- MoCo2Pt (I4/mmm): MACE-MPA-0 (machine-learned potential) (remark: without LO-TO splitting) highest zone-center phonon frequency 220 cm-1
- InGaPAs (P2221, No. 17): PBEsol (remark: without LO-TO splitting) highest zone-center phonon frequency 321 cm-1
- intermetallic HfTi2Zn (P4/mmm, No. 123): HSE06 (remark: without LO-TO splitting) highest zone-center phonon frequency 227 cm-1
- intermetallic AlZn3 (R-3m, No. 166), +3% biaxial strain in the (0001) plane, other dimensions held: r2SCAN (remark: without LO-TO splitting) highest zone-center phonon frequency 249 cm-1
- calcium vanadium oxide (CaV2O4) (P21/m, No. 11): r2SCAN+U (remark: without LO-TO splitting) highest zone-center phonon frequency 664 cm-1
- intermetallic ZnScPdNi (F-43m, No. 216): PET-OMat-S (machine-learned potential) (remark: without LO-TO splitting) highest zone-center phonon frequency 239 cm-1
- Cu2MgSiS4 (I-42m, No. 121): r2SCAN (remark: without LO-TO splitting) highest zone-center phonon frequency 503 cm-1
- BaTiAs2 (P63/mmc), +1.2% biaxial strain in the (0001) plane: PBEsol (remark: without LO-TO splitting) highest zone-center phonon frequency 247 cm-1